First-principles data

ZrCuGa5 (space group P4/mmm)
functional: DFT (r2SCAN)
C11: 139 GPa
C12: 60.8 GPa
C13: 88.3 GPa
C33: 137 GPa
C44: 42.1 GPa
C66: 33.2 GPa

NbAg3Se2S2 (space group Cmm2)
functional: r2SCAN+rVV10
C11: 38.7 GPa
C12: 26.6 GPa
C13: 10.2 GPa
C22: 42.5 GPa
C23: 11.4 GPa
C33: 55.3 GPa

TiV2O6 (space group Cm)
functional: r2SCAN+U
C11: 208 GPa
C12: 90.0 GPa
C13: 99.3 GPa
C22: 356 GPa
C23: 107 GPa
C33: 307 GPa

Sc4CNSe2 (space group P2/m)
functional: DFT (r2SCAN)
C46: 7.6 GPa

SnNi2Dy6 (space group Immm)
functional: DFT (r2SCAN)
C11: 95.2 GPa
C12: 36.7 GPa
C13: 51.1 GPa
C22: 91.7 GPa
C23: 44.1 GPa
C33: 95.7 GPa

Mg2Ca6Ba (space group C2/m)
functional: DFT (r2SCAN)
C46: 0.5 GPa

Au2Se3O10 (space group Cmc21)
functional: r2SCAN+rVV10
C11: 72.6 GPa
C12: -2.7 GPa
C13: 22.7 GPa
C22: 255 GPa
C23: 20.8 GPa
C33: 44.8 GPa

Ti4CoNiAs2 (space group Pm)
functional: DFT (r2SCAN)
C11: 295 GPa
C12: 102 GPa
C13: 88.6 GPa
C22: 245 GPa
C23: 132 GPa
C33: 207 GPa

ReLi2Cl6 (space group R-3)
functional: r2SCAN+rVV10
C15: 1.5 GPa

ordered ZnGeAs1.5P0.5 (space group C2)
functional: DFT (r2SCAN)
C46: 0.4 GPa

PtMg2Ca (space group Pnma)
functional: DFT (r2SCAN)
C44: 26.9 GPa
C55: 23.3 GPa
C66: 36.1 GPa

Y6GeTe3S2 (space group C2/m)
functional: r2SCAN+rVV10
C11: 135 GPa
C12: 36.7 GPa
C13: 53.8 GPa
C22: 135 GPa
C23: 53.5 GPa
C33: 125 GPa